First-principles data

barium oxychloride (No. 186) by r2SCAN meta-GGA => powder d_eff 0.22 pm/V, maximum second-order NLO coefficient d for co-polarized fundamental and SH waves 0.54 pm/V, Miller δ 0.028 pm/V
LiInS2 (Pna21) by r2SCAN meta-GGA => powder d_eff 5.44 pm/V, maximum second-order NLO coefficient d for co-polarized fundamental and SH waves 10.8 pm/V, Miller δ 0.119 pm/V
LaYS2F2 (P4mm) by r2SCAN meta-GGA => powder d_eff 2.68 pm/V, maximum second-order NLO coefficient d for co-polarized fundamental and SH waves 4.34 pm/V, Miller δ 0.034 pm/V